Calculated properties

crystal  space group  method  Al EFG V_zz [10²¹ V/m²]  EFG asymmetry parameter η at Al  highest nuclear quadrupole resonance frequency of ²⁷Al [MHz]  NQCC of ²⁷Al [MHz]
CaAl₂Si₂  No. 164  r2SCAN+rVV10  0.39  0.00  0.41  1.37